Calculated properties

According to r2SCAN+rVV10, Mn1 V4 (I4/m) has a volume per atom of 12.5 Å³ per atom.